DFT results

compound & space group & method & remark & result \\
\hline
niobium gallium carbide MAX phase & P6$_{3}$/mmc & r2SCAN & - & cell volume V (Z = 2) 115.6 Å³ \\
tetragonal AuIn$_{2}$ & I4/mcm & PET-OMat-S (machine-learned potential) & doubtful: it relaxed to a cell whose proportions differ from the given one's by over 8% & cell volume (12 atoms) 283.7 Å³; volume per atom 23.64 Å³ \\
orthorhombic LuTaN$_{2}$O & Ima2 & r2SCAN & - & unit-cell volume 242.1 Å³; number of formula units Z 4 \\
orthorhombic Fe$_{2}$NiIrGe$_{8}$ & Immm & r2SCAN & - & conventional cell volume 422.7 Å³; number of formula units Z 2; volume per atom 17.61 Å³ \\